First-principles data

compound, symmetry, system, theory, remark, result
TaO2F, Imma, holes, r2SCAN+SOC, -, thermopower S with 1e+18 carriers/cm³ at 900 K 804 μV/K; thermopower S with 1e+19 carriers/cm³ at 900 K 606 μV/K; thermopower S with 1e+20 carriers/cm³ at 900 K 407 μV/K; thermopower S with 1e+21 carriers/cm³ at 900 K 212 μV/K
In2AsP(001) with a TiB2 overlayer, -, -, r2SCAN with HSE06 band edges, this method failed a lab check: a barrier's change between two contacts on one III–V crystal; this method failed a lab check: a barrier's change between two nitrides or other such compounds on Si or Ge, n-SBH -0.13 eV; p-SBH 0.88 eV
TaAs(103) (I41md) on a Bi4Ge3O12(110) (I-43d) substrate, -, -, r2SCAN+rVV10, this method failed a lab check: work of separation, work of separation W_sep 0.93 J/m2
C9H10EuN3O9, P-1, -, r2SCAN+rVV10, -, net magnetization 0.19 μB/atom
Cd1 Hg2 S4 Zn1, I-42m, -, r²SCAN, -, convex hull distance ΔE_hull 24 meV atom⁻¹; atomisation energy per atom 2.45 eV atom⁻¹; density ρ 6.10 g/cm³; formation energy with SOC -0.551 eV atom⁻¹
Pt1 Te6, R-3, -, r2SCAN+rVV10, -, net magnetization 0.00 μB/atom
AgCrTiS4, I212121, -, r2SCAN shifted to the HSE06 gap, -, calculated blueshift of the absorption onset from the bandgap 0.14 eV; energy at which direct absorption first reaches 10 per micrometre 1.41 eV; coefficient of direct absorption for 589 nm light 26 per μm; photovoltaic efficiency limit of a 0.5 μm film from direct optical transitions 21.0 %
Ca3 O4 Zn1, P4/mmm, "(112)-oriented surface, terminated by CaO over CaZnO2, from the bulk band edges", HSE, -, surface ionization potential 4.72 eV